DFT results

When triclinic Cu₄MoO₁₆W₃ (space group P1, No. 1) is calculated with r2SCAN+U, the cell volume (24 atoms) is 267.6 Å³.

We ran GGA-PBEsol on trigonal CaIr₂O₆ (space group P3̄1m, No. 162) (remark: doubtful) and found that its unit cell volume is 114.1 Å³ and its number of formula units Z is 1.

We ran MACE-MPA-0 (machine-learned potential) on cubic Ba₂O₆RuTi (space group Fm3̄m, No. 225) and found that its cell volume V (Z = 4) is 529.7 Å³ and its volume per atom is 13.24 Å³.

We ran r2SCAN meta-GGA on monoclinic Al₆Lu₄MgO₁₆ (space group C2/m, No. 12) and found that its volume of the conventional unit cell is 650.7 Å³, its number of atoms in the cell is 54 and its volume per atom is 12.05 Å³.

When rock-salt indium(III) nitride is calculated with GGA-PBEsol, the cell volume V is 100.6 Å³, the number of formula units Z is 4 and the volume per atom is 12.57 Å³.

We ran r2SCAN meta-GGA on trigonal In₄Nb₂O₇ (space group P3̄m1, No. 164) and found that its unit cell volume is 286.3 Å³ and its number of atoms in the cell is 13.

We ran r2SCAN meta-GGA on tetragonal AlMnRe (space group I4mm, No. 107) and found that its volume of the conventional unit cell (6 atoms) is 76.59 Å³.

When TaNb3S8 (space group P-3m1) is calculated with r2SCAN+D3(BJ), the unit cell volume is 232.4 Å³ and the number of formula units Z is 1.

We ran GAM on monoclinic AsBrMgTe₂ (space group C2/m, No. 12) and found that its unit-cell volume is 696.7 Å³, its number of atoms in the cell is 20 and its volume per atom is 34.84 Å³.

When AgAl2AsSe2 (space group I-4m2) is calculated with GGA-PBEsol, the cell volume is 285.1 Å³ and the number of atoms in the cell is 12.

When trigonal La₆S₁₄Ti₃ (space group P3, No. 143) is calculated with r2SCAN meta-GGA, the cell volume is 549.5 Å³ and the number of formula units Z is 1.

When La2SbSe (space group R-3m) is calculated with r2SCAN meta-GGA, the volume of the unit cell (hexagonal axes) is 382.1 Å³ and the number of formula units Z is 3.

We ran revPBE+D3(BJ) on hexagonal rubidium bromide (space group P6₃/mmc, No. 194) and found that its volume of the conventional unit cell (4 atoms) is 212.8 Å³.

We ran r2SCAN meta-GGA on orthorhombic CuFeO₅P (space group Pnma, No. 62) and found that its conventional cell volume is 346.9 Å³ and its number of formula units Z is 4.

When tetragonal AuI₄Li₂Na (space group I4̄2m, No. 121) is calculated with WC, the unit cell volume (Z = 2) is 558.2 Å³ and the volume per atom is 34.89 Å³.

When monoclinic Se₄SnTi (space group P2/m, No. 10) is calculated with PBE+D3(BJ), the unit-cell volume (6 atoms) is 139.5 Å³ and the volume per atom is 23.26 Å³.

When trigonal CSiSn₆ (space group P3m1, No. 156) is calculated with PET-OMat-S (machine-learned potential), the volume of the unit cell (8 atoms) is 233.9 Å³.

We ran PET-OMat-S+D3(BJ) (machine-learned potential) on monoclinic Br₂Cl₂NaTl (space group Cm, No. 8) and found that its cell volume is 338.3 Å³ and its number of atoms in the cell is 12.

We ran r2SCAN meta-GGA on NbPd9Cu2 (space group P4/mmm) and found that its unit cell volume is 175.0 Å³ and its number of formula units Z is 1.

We ran r2SCAN meta-GGA on cubic Ag₃NaTe₄Ti (space group P4̄3m, No. 215) and found that its cell volume is 285.2 Å³, its number of atoms in the cell is 9 and its volume per atom is 31.69 Å³.

We ran r2SCAN+rVV10 on hexagonal Cs₃HgKSe₃ (space group P6̄2c, No. 190) and found that its cell volume V is 636.8 Å³ and its number of formula units Z is 2.

When monoclinic F₂OPbSn (space group C2/m, No. 12) is calculated with r2SCAN+rVV10, the cell volume V (20 atoms) is 373.2 Å³ and the volume per atom is 18.66 Å³.

When tetragonal N₂RuZr (space group P4/mmm, No. 123) is calculated with MACE-MPA-0 (machine-learned potential), the cell volume (Z = 1) is 44.41 Å³.

We ran r2SCAN+U+rVV10 on tetragonal Cl₅MnRb₂ (space group P4/mmm, No. 123) and found that its unit cell volume is 236.2 Å³ and its number of atoms in the cell is 8.

We ran r2SCAN meta-GGA on ilmenite-type nickel titanium oxide and found that its unit cell volume (hexagonal axes, 30 atoms) is 300.0 Å³.

When orthorhombic Br₂Cl₂K₂Ni (space group Fmmm, No. 69) is calculated with r2SCAN+U+rVV10, the unit cell volume (Z = 4) is 841.4 Å³ and the volume per atom is 30.05 Å³.

When TaInS2 (space group P-6m2) is calculated with GGA-PBE, the volume of the conventional unit cell is 86.06 Å³ and the number of atoms in the cell is 4.

When hexagonal As₃B₄P (space group P6₃mc, No. 186) is calculated with r2SCAN+rVV10, the cell volume is 209.1 Å³ and the number of atoms in the cell is 16.

We ran PET-OMat-S (machine-learned potential) on hexagonal Al₃As₃Mn₆Ta (space group P6̄m2, No. 187) and found that its unit cell volume is 182.1 Å³, its number of atoms in the cell is 13 and its volume per atom is 14.01 Å³.

We ran r2SCAN-L on orthorhombic Rh₂Si (space group Pnma, No. 62) and found that its unit-cell volume (Z = 4) is 161.0 Å³.

We ran r2SCAN+rVV10 on SrTlSCl (space group R3m) and found that its unit cell volume (hexagonal axes, Z = 3) is 363.2 Å³.

We ran GGA-PBEsol on fergusonite LaNbO4 (space group C2/c) and found that its unit cell volume is 325.1 Å³ and its number of atoms in the cell is 24.